Computed values

tungsten molybdenum titanium selenide (WMo2TiSe8) (space group P3m1) | SevenNet-0 (machine-learned potential) (remark: doubtful: it includes the strain energy of another functional's geometry) | formation energy -0.78 eV per atom